Simulation summary

NaLa$_2$FeO$_6$ (space group P2$_1$/c) by r2SCAN+U -> unit cell volume 250.4 Å³, number of formula units Z 2
NbV$_2$MoS$_6$ (space group R3) by DFT (PBEsol) -> unit cell volume (hexagonal axes, 30 atoms) 481.8 Å³, volume per atom 16.06 Å³
Heusler TiNi2Ga (space group Fm-3m) by DFT (PBEsol) -> unit cell volume 196.2 Å³, number of atoms in the cell 16
Co$_2$PtAl$_4$ (space group Imm2) by r2SCAN meta-GGA -> volume of the unit cell (Z = 2) 185.1 Å³
Ca2Cu2PAs (space group P-6m2) by BEEF-vdW -> unit cell volume 119.1 Å³, number of atoms in the cell 6, volume per atom 19.85 Å³
LuMg$_2$Rh$_2$ (space group I4/mmm) by r2SCAN meta-GGA -> unit cell volume 174.8 Å³, number of formula units Z 2, volume per atom 17.48 Å³
V$_{12}$CuGe$_3$ (space group Pmmm) by r2SCAN meta-GGA -> unit cell volume (Z = 1) 212.6 Å³, volume per atom 13.29 Å³
CdSe (space group R-3m) by PET-MAD-S 1.6+D3(BJ) (machine-learned potential) -> volume of the conventional unit cell (hexagonal axes) 360.6 Å³, number of atoms in the cell 12
manganese (space group I4/mmm) by WC -> unit-cell volume (2 atoms) 21.42 Å³
indium(I) selenide (space group P6$_3$/mmc) by r2SCAN-L -> unit cell volume (Z = 2) 172.8 Å³
La$_2$Sc$_2$N$_3$F$_3$ (space group Pm) by DFT (PBEsol) -> conventional cell volume (Z = 1) 148.3 Å³, volume per atom 14.83 Å³
Ba$_3$LaC$_4$ (space group I4/mmm) by DFT (PBEsol) -> unit cell volume (Z = 2) 354.9 Å³, volume per atom 22.18 Å³